Computed values

GGA-PBE predicts that NaNiFeF6 (R3) has a magnetic moment of 0.33 μ_B/atom.
r²SCAN+rVV10 gives YAB (YAl3(BO3)4) (R32) a magnetic moment of 0.00 μ_B/atom.
r²SCAN predicts that monoclinic Ca₃La₂Pd₂ (C2/c, #15) has a magnetic moment of 0.00 μ_B/atom.
r²SCAN gives rhombohedral Ba₂Pt₉Ag₂Zn₆ (R3̄m, #166) a magnetic moment of 0.00 μ_B/atom.